DFT results

r2SCAN, harmonic, at constant volume gives LaGaTe2 (Cmcm, #63) a C_v (r2SCAN, harmonic, T = 298 K) of 97.2 J/(mol K).